Calculated properties

With DFT-r2SCAN, we obtain for the Ru impurity in W at T = 700 K a free energy of segregation to grain boundaries of -1.352 eV, a segregation energy at the deepest site of -1.842 eV and a volume added per dissolved atom of -1.932 Å³.

With DFT-r2SCAN, we obtain for the Ti impurity in Ru at T = 650 K a free energy of segregation to grain boundaries of -0.293 eV, a segregation energy at the deepest site of -0.357 eV and a volume added per dissolved atom of 1.793 Å³.

With DFT-r2SCAN, we obtain for Cl in Ta at 900 K a free energy of segregation to grain boundaries of -3.090 eV, a segregation energy at the deepest site of -2.806 eV and a volume added per dissolved atom of 18.132 Å³.

With DFT-r2SCAN, we obtain for the Pd impurity in Cu at T = 550 K a free energy of segregation to grain boundaries of -0.191 eV, a segregation energy at the deepest site of -0.374 eV and a volume added per dissolved atom of 4.031 Å³.